Computed values

| crystal | space group | functional | remark | result |
|---|---|---|---|---|
| MgTiIrRh | F-43m | DFT-PBEsol | - | cell volume (16 atoms) 229.5 Å³ |
| RbLiMgS2 | I-4m2 | LAK | - | cell volume 232.9 Å³; number of atoms in the cell 10 |
| Ni5Al3 | P3m1 | HISS | doubtful: the cell isn't fully relaxed | cell volume (8 atoms) 98.83 Å³ |
| Cu3Se2 | P-421m | PET-OMAD-S (machine-learned potential) | - | cell volume (Z = 2) 167.9 Å³ |
| HfNb2MoN4 | P2/m | PET-OMat-S (machine-learned potential) | - | cell volume 88.72 Å³; number of atoms in the cell 8 |
| Pb2NbIrO6 | Fm-3m | DFT-r2SCAN | - | cell volume (40 atoms) 518.0 Å³ |
| Al5Si4C4N5 | Cmc21 | r2SCAN+rVV10 | - | cell volume 745.2 Å³; number of formula units Z 4 |
| CuAl2-type Ta2Ni | I4/mcm | EAM (force field) | - | cell volume 185.1 Å³; number of atoms in the cell 12; volume per atom 15.43 Å³ |